Simulation summary

monoclinic TaNi2Nd3O9 (space group P21/c) by r2SCAN+U (remark: 4f moments left out) → magnetic moment 0.00 μB per formula unit
monoclinic C18H19Cl2FeN6O3S2 (space group Cc) by HSE06 (remark: another spin order may be lower) → magnetic moment 5.00 μB per formula unit
orthorhombic HfSb (space group Cmcm) by r²SCAN → magnetic moment per formula unit 0.00 μB
orthorhombic Tm2Sr3Si5 (space group Cmcm) by r²SCAN (remark: 4f moments left out) → magnetic moment 0.00 μB/formula unit
monoclinic Co2Fe (space group C2/m) by HSEsol → total spin moment 6.85 μB/formula unit
calcium ferrite-type Mn2NaO4 by r²SCAN → magnetic moment per formula unit 0.00 μB
tetragonal Rh2GdSi2 (space group I4/mmm) by PBE0 (remark: in its own antiferromagnetic order) → magnetic moment 0.00 μB per formula unit
orthorhombic ReSm2BC (space group Pnma) by r²SCAN (remark: 4f moments left out) → net magnetic moment 0.00 μB per formula unit
orthorhombic RhBaSb2 (space group Cmcm) by r2SCAN+rVV10 → magnetic moment 0.00 μB per formula unit
monoclinic PuKCl5 (space group C2/c) by r2SCAN+U → net magnetic moment 4.00 μB/formula unit
orthorhombic Ga2MnSi3 (space group Cmmm) by r²SCAN (remark: the magnetic order is undecided) → magnetic moment per formula unit 1.08 μB
monoclinic FeZnGe2O6 (space group C2/c) by HSE06 → magnetic moment per formula unit 0.00 μB
trigonal BiInCuCo3 (space group P3m1) by TM (remark: another spin order may be lower) → net magnetic moment 1.97 μB per formula unit
beta1-Mg3Nd by r²SCAN (remark: 4f moments left out) → magnetic moment 0.00 μB per formula unit
y-yttrium disilicate by r²SCAN → net moment 0.00 μB/formula unit
tetragonal RhLi3O4 (space group I4/mmm) by AM05 (remark: another spin order may be lower) → net moment per formula unit 1.94 μB